Simulation summary

GFN1-xTB (tight binding) predicts that Si4GeSn3 in Pmm2 (-0.8% biaxial strain in the (010) plane) has a strain energy of 1.298 meV/atom and a mean in-plane stress σ$_{∥}$ (positive = tensile) of -1.023 GPa.